Computed values

## CaIn4Bi2 in No. 12
PET-MAD-S 1.6 (machine-learned potential) results
volume of the unit cell: 402.4 Å³
number of formula units Z: 2

## Mg4SnN4 in No. 215
DFT-PBE results
unit-cell volume (9 atoms): 124.3 Å³

## LiPAsN in No. 24
DFT-PBEsol results
unit cell volume: 226.6 Å³
number of formula units Z: 4

## ZrMoTi2Si4 in No. 47
DFT-PBEsol results
conventional cell volume: 120.3 Å³
number of atoms in the cell: 8
volume per atom: 15.04 Å³

## MgZnPt3Si in No. 160
DFT (r2SCAN) results
volume of the unit cell (hexagonal axes, Z = 3): 282.7 Å³

## PrIrSi in No. 129
DFT-PBEsol results
unit cell volume: 115.4 Å³
number of formula units Z: 2

## ordered ZnS0.25Se0.75 in No. 121
PET-MAD-S 1.6+D3(BJ) (machine-learned potential) results
cell volume V: 344.6 Å³
number of atoms in the cell: 16

## AgTaO3 in R-3
hybrid DFT (HSE06) results
unit cell volume (hexagonal axes): 414.9 Å³
number of formula units Z: 6

## Tl2BaTe2 in No. 166
rev-vdW-DF2 results
volume of the unit cell (hexagonal axes): 582.0 Å³
number of atoms in the cell: 15
volume per atom: 38.80 Å³

## ferrous aluminate spinel
optB86b-vdW results
unit-cell volume (56 atoms): 544.9 Å³

## LuTlS2 in R-3m
hybrid DFT (HSE06) results
volume of the unit cell (hexagonal axes): 306.1 Å³
number of formula units Z: 3

## HfW2Se8 in No. 164
vdW-DF2 results
volume of the conventional unit cell: 358.1 Å³
number of formula units Z: 1

## CsGaH2 in No. 62
DFT (r2SCAN) results
volume of the unit cell: 360.0 Å³
number of formula units Z: 4

## Ti8Cd3Cu in C2/m
PET-MAD-S 1.6 (machine-learned potential) results
unit cell volume (24 atoms): 417.5 Å³

## HfTi2 in P6/mmm
vdW-DF3-opt2 results
conventional cell volume (3 atoms): 55.24 Å³

## BaMg2Ag4 in No. 139
hybrid DFT (HSE06) results
unit-cell volume (14 atoms): 321.5 Å³
volume per atom: 22.97 Å³

## BaTi8NbGa26AlO5 in No. 38
DFT (r2SCAN) results
cell volume V: 1281 Å³
number of formula units Z: 2

## AuSeO3 in No. 2
r²SCAN+D4 results
conventional cell volume (Z = 2): 155.6 Å³
volume per atom: 15.56 Å³

## NaCu2LaAs2 in No. 164
DFT (r2SCAN) results
cell volume V: 122.7 Å³
number of formula units Z: 1
volume per atom: 20.46 Å³

## Li3As2SbO6 in No. 12
DFT-PBE results
volume of the unit cell: 290.1 Å³
number of formula units Z: 2

## Sc2RuAlO6 in No. 148
DFT (r2SCAN) results
unit-cell volume (hexagonal axes, Z = 3): 318.5 Å³

## NdYI6 in No. 5
r²SCAN+rVV10 results
unit cell volume (Z = 2): 704.3 Å³

## V12Cu3Ga4AlN4 in No. 146
DFT-PBEsol results
cell volume (hexagonal axes, 72 atoms): 814.3 Å³

## LiLa2CCl2 in No. 164
DFT (r2SCAN) results
unit-cell volume: 129.8 Å³
number of formula units Z: 1
volume per atom: 21.64 Å³